Calculated properties

r2SCAN meta-GGA predicts that Ba2PtGe (space group P2_1/m) has a bulk resistivity times mean free path along the axis where the product is largest of 305 ×10⁻¹⁶ Ω m².

r2SCAN meta-GGA predicts that W4Mo5 (space group I4/mmm) has a bulk resistivity times mean free path along the axis where the product is largest of 8.43 ×10⁻¹⁶ Ω m².

r2SCAN meta-GGA gives ZrTiAs (space group I4/mmm) a bulk resistivity times mean free path along the axis where the product is largest of 56.9 ×10⁻¹⁶ Ω m².

r2SCAN meta-GGA gives Sc4Ta2Ga3N3 (space group C2/c) a bulk resistivity times mean free path along the axis where the product is largest of 109 ×10⁻¹⁶ Ω m².